We ran r²SCAN on Ca₄Pd in #141 and found that its cell volume V is 708.0 Å³ and its number of atoms in the cell is 20.
When Zn₂AlO₂N in #9 is calculated with r²SCAN, the cell volume V is 269.5 Å³, the number of atoms in the cell is 24 and the volume per atom is 11.23 Å³.